DFT results

We ran r2SCAN+rVV10 on TaVO5 [P21/c] and found that its unit cell volume is 887.6 Å³ and its number of atoms in the cell is 56.
We ran DFT-PBEsol on GaIn3Sb3As [Pmm2] and found that its unit cell volume is 250.9 Å³ and its number of formula units Z is 1.
We ran DFT-r2SCAN on Ca2Cu3PdGe2P2 [C2] and found that its unit cell volume is 333.0 Å³ and its number of atoms in the cell is 20.
When ScSbSeTe2 [C2/m] is calculated with HSE06+D3(BJ), the unit cell volume (Z = 4) is 557.7 Å³.
When RaRhAl4 [Cmcm] is calculated with DFT-r2SCAN, the unit cell volume (Z = 4) is 537.8 Å³.
When Ba2N [P-3m1] is calculated with r2SCAN+rVV10, the unit cell volume is 103.7 Å³ and the number of atoms in the cell is 3.
When Na2MgSnS4 [I-42m] is calculated with PET-MAD-S 1.6+D3(BJ) (machine-learned potential), the unit cell volume is 335.9 Å³ and the number of formula units Z is 2.
We ran r2SCAN+rVV10 on In4Se3S [Cm] and found that its unit cell volume is 458.7 Å³ and its number of formula units Z is 2.
When TiGe [P63/mmc] is calculated with DFT (LDA), the unit cell volume (Z = 2) is 80.81 Å³ and the volume per atom is 20.20 Å³.
We ran r2SCAN+rVV10 on LuCu [Cmcm] and found that its unit cell volume is 155.4 Å³, its number of atoms in the cell is 8 and its volume per atom is 19.43 Å³.
When Tc3Ir [P63/mmc] is calculated with DFT-r2SCAN, the unit cell volume is 113.1 Å³, the number of formula units Z is 2 and the volume per atom is 14.14 Å³.
When Cu2NiO4 [Imma] is calculated with DFT-PBE, the unit cell volume is 284.7 Å³, the number of formula units Z is 4 and the volume per atom is 10.17 Å³.
We ran r2SCAN+rVV10 on Rb2Li10Ca7B48F12 [P4/mmm] and found that its unit cell volume is 792.4 Å³, its number of formula units Z is 1 and its volume per atom is 10.03 Å³.
We ran DFT-PBE on Dy3Au3Sb4 [I-43d] and found that its unit cell volume is 980.4 Å³ and its number of formula units Z is 4.
We ran DFT-r2SCAN on BaNb2O3(PO4)2 [R-3c] and found that its unit cell volume (hexagonal axes, Z = 6) is 1325 Å³.
We ran PET-OMat-S (machine-learned potential) on AuInSn2 [P-3m1] and found that its unit cell volume (Z = 1) is 114.0 Å³ and its volume per atom is 28.51 Å³.